KPuSe$_2$ (R$\bar{3}$m) / HSE06 / computed smallest direct gap 2.38 eV
CaNb$_3$O$_8$ (Cm) / HSE06 / computed smallest direct gap 0.88 eV
ThI3Cl (C2/m, no. 12) / HSE06 / computed smallest direct gap 3.53 eV / computed electronic band gap E$_g$ with SOC included 3.32 eV / computed lowest direct bandgap including spin-orbit interaction 3.44 eV
C15H10Cl2N2O2 (P-1) / HSE06 / computed smallest direct gap 2.80 eV / computed electronic band gap E$_g$ with SOC included 2.80 eV